GdCo2In in Pmma, j: 1.2, double counting: fixed, bands: r2scan, kelvin: 600 / r2SCAN+DMFT at 600 K with J = 1.2 eV and a fixed double counting, paramagnetic, with an assumed rate for phonons / paramagnetic-state electrical resistivity at 600 K from dynamical mean-field theory: 91.7 μΩ cm